{"compound": "Ca5Au4Tl", "space_group": "P4/mmm", "method": "GGA-PBEsol", "volume of the unit cell [Å³]": 238.2, "number of atoms in the cell": 10}